Simulation summary

r²SCAN predicts that LiMgGe (lithium magnesium germanide) in Pmmn, #59 has a λ at the reflectance dip of 580 nm and a dip reflectance of 41 %.
r²SCAN gives the La-Mg-Ag-Al compound LaMgAg₂Al₂ in P3̄m1, #164 a λ at the reflectance dip of 630 nm and a dip reflectance of 47 %.